First-principles data

r2SCAN meta-GGA gives half-Heusler FeZrTe (temp. 300 K) a cubic force at classical thermal amplitudes (% of harmonic) of 12, a percentage contribution of four-phonon processes to the scattering of heat-carrying phonons of 4 and an off-diagonal contribution to lattice thermal conductivity in percent of 1.
r2SCAN+U predicts that CoSc2IrO8 (space group Cmmm) (at 300 K) has a cubic force at classical thermal amplitudes (% of harmonic) of 15, a percentage contribution of four-phonon processes to the scattering of heat-carrying phonons of 6 and an off-diagonal contribution to lattice thermal conductivity in percent of 4.
r2SCAN meta-GGA gives Li₂ZnGeO₄ (lithium zinc germanate) (space group Pmn2₁) (temp. 600 K) a cubic force at classical thermal amplitudes (% of harmonic) of 26, a percentage contribution of four-phonon processes to the scattering of heat-carrying phonons of 10 and an off-diagonal contribution to lattice thermal conductivity in percent of 6.
r2SCAN meta-GGA gives Ca₃PbH₂ (space group Cmcm) (temp. 600 K) a cubic force at classical thermal amplitudes (% of harmonic) of 28, a percentage contribution of four-phonon processes to the scattering of heat-carrying phonons of 17 and an off-diagonal contribution to lattice thermal conductivity in percent of 19.
r2SCAN meta-GGA predicts that CuCoPtS₄ (space group Imma) (temp. 600 K) has a cubic force at classical thermal amplitudes (% of harmonic) of 20, a percentage contribution of four-phonon processes to the scattering of heat-carrying phonons of 11 and an off-diagonal contribution to lattice thermal conductivity in percent of 2.
r2SCAN+U gives CaV₂O(PO₄)₂ (space group Pnma) (temp. 300 K) a cubic force at classical thermal amplitudes (% of harmonic) of 13, a percentage contribution of four-phonon processes to the scattering of heat-carrying phonons of 23 and an off-diagonal contribution to lattice thermal conductivity in percent of 34.
r2SCAN+U gives Ca₂AlVO₅ (space group Cm) (temp. 600 K) a cubic force at classical thermal amplitudes (% of harmonic) of 21, a percentage contribution of four-phonon processes to the scattering of heat-carrying phonons of 20 and an off-diagonal contribution to lattice thermal conductivity in percent of 40.
r2SCAN meta-GGA gives Sc₂S₃ (scandium(III) sulfide) (space group Pnma) (temp. 300 K) a cubic force at classical thermal amplitudes (% of harmonic) of 17, a percentage contribution of four-phonon processes to the scattering of heat-carrying phonons of 9 and an off-diagonal contribution to lattice thermal conductivity in percent of 23.
r2SCAN meta-GGA predicts that ZnPtTeO6 (space group P42nm) (at 300 K) has a cubic force at classical thermal amplitudes (% of harmonic) of 13, a percentage contribution of four-phonon processes to the scattering of heat-carrying phonons of 7 and an off-diagonal contribution to lattice thermal conductivity in percent of 2.
r2SCAN meta-GGA predicts that ordered Sr₂CuW₀.₅Mo₀.₅O₆ (space group P4/m) (temp. 300 K) has a cubic force at classical thermal amplitudes (% of harmonic) of 16, a percentage contribution of four-phonon processes to the scattering of heat-carrying phonons of 12 and an off-diagonal contribution to lattice thermal conductivity in percent of 24.
r2SCAN meta-GGA gives Ca₂Pb (dicalcium plumbide) (space group Pnma) (temp. 600 K) a cubic force at classical thermal amplitudes (% of harmonic) of 27, a percentage contribution of four-phonon processes to the scattering of heat-carrying phonons of 13 and an off-diagonal contribution to lattice thermal conductivity in percent of 19.
r2SCAN meta-GGA gives CuZnCr4Se8 (space group F-43m) (at 300 K) a cubic force at classical thermal amplitudes (% of harmonic) of 18, a percentage contribution of four-phonon processes to the scattering of heat-carrying phonons of 6 and an off-diagonal contribution to lattice thermal conductivity in percent of 2.